Calculated properties

Hf2NiPdCu2Al2 (space group P-4m2) / r2SCAN / shear modulus μ: 47.9 GPa / E-modulus: 131 GPa / Poisson's ratio: 0.36 / ρ: 9.83 g/cm3 / hydrostatic bulk modulus: 160 GPa
cubic MgTe (space group Fm$\bar{3}$m) / r2SCAN+rVV10 / shear modulus μ: 35.3 GPa / E-modulus: 86.2 GPa